Calculated properties

tetragonal Ag2MgSiSe4 [I-42m, #121]
functional: r2SCAN+rVV10
net magnetization: 0.0 μB per atom

orthorhombic europium yttrium nickel germanide (EuYNi2Ge4) [Amm2, #38]
functional: r²SCAN
net magnetization: 0.0 μB per atom

dolomite-type CaSn(BO3)2
functional: r2SCAN+U
net magnetization: 0.0 μB per atom

B1 ScN
functional: r²SCAN
net magnetization: 0.0 μB per atom

orthorhombic GdErB3C2 [Amm2, #38], superlattice period 1 + 1
functional: r²SCAN
net magnetization: 1.5 μB per atom

orthorhombic Hf-Cu-Pb compound Hf8Cu5Pb2 [Cmmm, #65]
functional: r²SCAN
net magnetization: 0.0 μB per atom

tetragonal Mn-Fe-Pt compound MnFe2Pt9 [P4/mmm, #123]
functional: GGA-PBEsol
remark: not the ground state
net magnetization: 1.1 μB per atom

monoclinic vanadium chromium gallium nitride (V4Cr2Ga3N3) [C2/c, #15]
functional: r²SCAN
net magnetization: 0.2 μB per atom

tetragonal calcium tin selenide (Ca3SnSe4) [P4/mmm, #123]
functional: r2SCAN+rVV10
net magnetization: 0.0 μB per atom

orthorhombic Ni-Pd-Au compound NiPd3Au2 [Cmmm, #65]
functional: r²SCAN
net magnetization: 0.0 μB per atom

tetragonal V-Mn-Ni compound VMn4Ni15 [P4/mmm, #123]
functional: r²SCAN
net magnetization: 1.1 μB per atom

orthorhombic Hf3Si4AsTe [Pmmn, #59]
functional: r²SCAN
net magnetization: 0.0 μB per atom

triclinic TlLu7Ge4O20 [P1, #1]
functional: r²SCAN
net magnetization: 0.0 μB per atom

monoclinic bismuth iridium oxide (Bi2IrO6) [Pc, #7]
functional: r²SCAN
net magnetization: 0.0 μB per atom

rhombohedral strontium tin selenide (SrSnSe2) [R-3m, #166]
functional: r²SCAN
net magnetization: 0.0 μB per atom

trigonal cobalt platinum germanide (Co6PtGe4) [P3m1, #156], +3% equibiaxial strain in (0001)
functional: PBEsol+SOC
net magnetization: 0.3 μB per atom

Mn2ScSe3 [C2/m]
functional: r²SCAN
net magnetization: 0.0 μB per atom

Ag2CoGe2Te5 [R-3m]
functional: r2SCAN+rVV10
net magnetization: 0.0 μB per atom

Ag3TeBr2Cl6 [C2/m]
functional: r2SCAN+rVV10
net magnetization: 0.0 μB per atom

monoclinic LaCd3(CN2)2F5 [Cm, #8]
functional: HSE
net magnetization: 0.0 μB per atom

hexagonal strontium manganese nitride (Sr3MnN3) [P6_3/m, #176], in the ferromagnetic phase
functional: GGA-PBEsol
net magnetization: 0.2 μB per atom

CoPt2Zn [I4/mmm]
functional: r²SCAN
net magnetization: 0.6 μB per atom

tetragonal Al2TeSe2 [I4_1md, #109]
functional: r2SCAN+rVV10
net magnetization: 0.0 μB per atom

monoclinic hafnium titanium oxide (HfTiO4) [P2/c, #13]
functional: r2SCAN+U
net magnetization: 0.0 μB per atom

LaCoF7 [P21/c]
functional: r2SCAN+U
net magnetization: 0.0 μB per atom

Tl2CaPaTe4 [P2/m]
functional: r2SCAN+rVV10
net magnetization: 0.0 μB per atom

monoclinic barium platinum mercury iodide (Ba4PtHgI2) [P2/m, #10]
functional: r2SCAN+rVV10
net magnetization: 0.0 μB per atom

trigonal Mn3Si2Te6 [P-31c, #163]
functional: HSEsol
remark: not the ground state
net magnetization: 1.4 μB per atom

Sc6VTe2 [P-62m]
functional: r²SCAN
net magnetization: 0.0 μB per atom

hexagonal Ti-Pd-Cu-Ga compound Ti2PdCuGa2 [P-6m2, #187]
functional: r²SCAN
net magnetization: 0.3 μB per atom

trigonal FeGa2S4
functional: vdW-DF-cx
net magnetization: 0.0 μB per atom

V6Mn5Ni [Immm]
functional: r²SCAN
net magnetization: 0.1 μB per atom